First-principles data

Formula, Space group, Functional, "Relative change in magnetic moment per unit volumetric strain, (dM/M)/(dV/V)", Bulk modulus B [GPa]
SrFeSbO5, C2/c, r²SCAN+U, 0.01, 96.1